Calculated properties

| Crystal | Space group | Method | Self-consistent anisotropy constant K in r2SCAN [MJ/m³] | Self-consistent anisotropy energy per magnetic atom in r2SCAN [meV] |
|---|---|---|---|---|
| orthorhombic YFeIr | Imma | r²SCAN with spin-orbit coupling, self-consistent | 2.59 | 0.839 |